{"compound": "Al2Ru3Ta", "space_group": "P4/mmm", "method": "r2SCAN meta-GGA", "unit-cell volume [Å³]": 85.02, "number of formula units Z": 1, "volume per atom [Å³]": 14.17}
{"compound": "PbSr4O6", "space_group": "R-3c", "method": "HSE06 hybrid DFT", "volume of the unit cell (hexagonal axes) [Å³]": 1055, "number of formula units Z": 6}
{"compound": "Nb2PbCCl2", "space_group": "P-3m1", "method": "r2SCAN+rVV10", "unit cell volume (Z = 2) [Å³]": 235.1}
{"compound": "Al4NP2As", "space_group": "Pmm2", "method": "r2SCAN meta-GGA", "unit cell volume (Z = 1) [Å³]": 143.2}
{"compound": "PdNbGe", "space_group": "Pnma", "method": "r2SCAN meta-GGA", "cell volume (12 atoms) [Å³]": 190.4, "volume per atom [Å³]": 15.87}
{"compound": "Nb2Al2Ca3BaO12", "space_group": "I4mm", "method": "r2SCAN meta-GGA", "volume of the conventional unit cell [Å³]": 475.4, "number of atoms in the cell": 40}
{"compound": "Al10CuW", "space_group": "R-3", "method": "DFT (PBEsol)", "conventional cell volume (hexagonal axes, Z = 3) [Å³]": 551.7}
{"compound": "Ni2HfSi2", "space_group": "I4/mmm", "method": "PET-OMAD-S (machine-learned potential)", "cell volume [Å³]": 132.6, "number of atoms in the cell": 10, "volume per atom [Å³]": 13.26}